Ti3N2 [Immm]
functional: r2SCAN
formation energy from the elements: -1.68 eV atom⁻¹

MgRhCo2C [P4/mmm], +2.25% biaxial strain in the (001) plane
functional: LDA
remark: doubtful: the smearing may have much effect on the result
D(E) averaged from about 0.2 eV below to about 0.2 eV above E_F: 0.894 states/eV per atom
spin polarization near the Fermi level: -30.72 %
largest atomic spin magnetic moment: 0.369 μ_B
magnetocrystalline anisotropy energy (positive for an easy axis): -0.015 meV per atom
E_MCA/V (easy axis positive): -0.206 MJ/m³
orbital moment of the most magnetic element: 0.004 μ_B

Sr2Ag4Zn [P2_1/m]
functional: r2SCAN
Sr 4d partial density of states at the Fermi level per eV per Sr atom: 0.53
Ag 4d partial density of states at the Fermi level per eV per Ag atom: 0.029
Zn 3d partial density of states at the Fermi level per eV per Zn atom: 0.004

Mg8RhBi2 [C2/m]
functional: r2SCAN
number of electrons in occupied 4d states per Rh atom: 8.9
barycentre of the filled part of the Rh 4d band referenced to the Fermi energy: -2.35 eV
number of electrons in occupied 6s states per Bi atom: 1.9
barycentre of the filled part of the Bi 6s band referenced to the Fermi energy: -11.59 eV
number of electrons in occupied 6p states per Bi atom: 4.8
barycentre of the filled part of the Bi 6p band referenced to the Fermi energy: -3.15 eV